We ran HSE06 on the (010) surface of CuGaTeSe in Cc (ending in GaTeSe over Cu, from the bulk band edges) and found that its surface electron affinity is 4.0 eV.